DFT results

## wurtzite LiBr (space group P63mc), (10-10) surface, 7.2 Å film
PBEsol results
CBM depth below vacuum: 2.14 eV